Computed values

Formula  Symmetry  Theory  Center-to-center distance between adjacent layers in the bulk [Å]  Shortest interlayer contact distance d$_{min}$ [Å]
SnGaS$_{3}$  No. 4  r²SCAN+rVV10  9.79  3.70